Simulation summary

## ZnSc4Hf(AsO4)6 (space group Cm, no. 8)
r²SCAN results
net magnetic moment: 0.00 μB per formula unit

## Li2InFeSe4 (space group F222, no. 22)
PBE results
net magnetic moment: 0.00 μB per formula unit

## Ca3Ga4 (space group Immm, no. 71)
r²SCAN results
magnetic moment: 0.00 μB per formula unit

## La2YC6 (space group C2/m, no. 12)
optB86b-vdW results
total spin moment per formula unit: 0.00 μB

## Ca4Ni3C5 (space group C2/m, no. 12)
r²SCAN results
net moment: 0.00 μB per formula unit

## Y5B2 (space group Pmm2, no. 25)
r²SCAN results
remark: the magnetic order is undecided
net magnetic moment: 1.31 μB per formula unit

## ScGaSiO5 (space group Cc, no. 9)
r²SCAN results
magnetic moment per formula unit: 0.00 μB

## Ca2Ni5B2 (space group R-3m, no. 166)
PBE results
magnetic moment per formula unit: 0.00 μB

## Sr4CrMoO8 (space group Cmmm, no. 65)
PBEsol results
remark: another spin order may be lower
magnetic moment: 2.00 μB per formula unit

## cubic perovskite NdCoO3 (space group Pm-3m)
PBE results
remark: not the ground state
magnetic moment: 4.71 μB per formula unit

## FeVO4 (ferric vanadate) (space group Immm, no. 71)
PBE results
net moment: 0.07 μB per formula unit

## MnPdTe2 (space group P-3m1, no. 164)
PBEsol results
magnetic moment per formula unit: 3.49 μB

## AcSCl (space group F-43m, no. 216)
r2SCAN+rVV10 results
total magnetic moment per formula unit: 0.00 μB

## LaIO4 (space group Cc, no. 9)
r2SCAN+D4 results
net magnetic moment per formula unit: 0.00 μB

## Ba8AuBi5 (space group I-4)
r2SCAN+rVV10 results
magnetic moment: 0.00 μB per formula unit

## Ba3Sn3Bi4 (space group R3m, no. 160)
r²SCAN results
net moment: 0.00 μB/formula unit

## Cs2KTlF6 (space group Fm-3m, no. 225)
r²SCAN results
net magnetic moment: 0.00 μB per formula unit

## Al2TeO6 (space group P42/mnm)
r2SCAN+rVV10 results
total magnetic moment: 0.00 μB/formula unit

## WV3S2Se6 (space group P3m1, no. 156)
r2SCAN+SOC results
remark: another spin order may be lower
magnetic moment per formula unit: 2.94 μB

## Gd3SbO7 (space group Cmcm, no. 63)
r²SCAN results
magnetic moment per formula unit: 0.00 μB

## Pb2MgMoO6 (space group Pnma, no. 62)
r2SCAN+U results
total spin moment: 0.00 μB per formula unit

## Cu5InO4 (space group P21/c, no. 14)
r2SCAN+rVV10 results
total spin moment per formula unit: 0.00 μB

## FeOs (space group Pm-3m)
r²SCAN results
magnetic moment: 0.00 μB/formula unit

## Pb(BF4)2 (space group C2)
r2SCAN+rVV10 results
magnetic moment: 0.00 μB/formula unit

## Ga2GeSe (space group I-42d, no. 122)
HSE06 results
net magnetic moment: 0.00 μB/formula unit

## Mn3TeO6 (manganese orthotellurate) (space group R-3, no. 148)
LDA+SOC results
remark: other calculations of this phase find no net moment
total magnetic moment: 15.00 μB per formula unit

## Sb4Te3 (space group R-3m, no. 166)
r2SCAN+rVV10 results
magnetic moment per formula unit: 0.00 μB

## Sr2GaO3Cl (space group P4/nmm)
r²SCAN results
magnetic moment: 0.00 μB per formula unit

## Ca3IrN3 (space group Cmcm, no. 63)
r²SCAN results
net moment: 0.00 μB/formula unit

## BaS2 (space group P63/mmc)
HSE06+D3 results
total magnetic moment: 0.00 μB/formula unit

## Y3P2Te (space group P-3m1, no. 164)
r2SCAN+rVV10 results
total magnetic moment per formula unit: 0.00 μB

## Ag2MgSiSe4 (space group Pc)
r2SCAN+rVV10 results
total spin moment: 0.00 μB/formula unit